Computed values

Calculations on Pr2SnS5 (Pbam) (at 300 K) with DFT-r2SCAN yield a median speed of heat-carrying phonons along the lowest-κ direction of 1.7 km/s and a median τ of heat-carrying phonons along the direction of lowest κ of 5.2 ps.
Calculations on Ca3AlAs3 (Pnma) (T/K = 600) with DFT-r2SCAN yield a median speed of heat-carrying phonons along the lowest-κ direction of 2.1 km/s and a median τ of heat-carrying phonons along the direction of lowest κ of 4.3 ps.